- orthorhombic TmFeO3, T/K = 600: r²SCAN+U lattice heat conductivity 2.6 W/(m·K), lattice thermal conductivity without isotope scattering 2.6 W/(m·K), lattice thermal conductivity at a crystallite size of 100 nm 2.2 W/(m·K), thermal diffusivity α (lattice only) 0.73 mm²/s, ρc_v 3.54 MJ/(m³ K), anharmonic phonon linewidth as a percentage of phonon frequency (weighted by heat capacity) 5.9
- Zn2Mn3O8 (space group P63mc, hexagonal), T/K = 600: r²SCAN+U lattice heat conductivity 6.4 W/(m·K), lattice thermal conductivity without isotope scattering 6.4 W/(m·K), lattice thermal conductivity at a crystallite size of 100 nm 4.6 W/(m·K), thermal diffusivity α (lattice only) 1.7 mm²/s, ρc_v 3.71 MJ/(m³ K), anharmonic phonon linewidth as a percentage of phonon frequency (weighted by heat capacity) 2.3
- SrLaAsTe (space group R3m, rhombohedral), T/K = 600: r²SCAN+rVV10 lattice heat conductivity 3.1 W/(m·K), lattice thermal conductivity without isotope scattering 3.1 W/(m·K), lattice thermal conductivity at a crystallite size of 100 nm 2.5 W/(m·K), thermal diffusivity α (lattice only) 2.5 mm²/s, ρc_v 1.24 MJ/(m³ K), anharmonic phonon linewidth as a percentage of phonon frequency (weighted by heat capacity) 1.7
- δ-GeS2, T/K = 300: r²SCAN+rVV10 lattice thermal conductivity along the a axis 1.7 W/(m·K), lattice contribution to the b-axis thermal conductivity 1.7 W/(m·K), lattice thermal conductivity along the c axis 2.3 W/(m·K)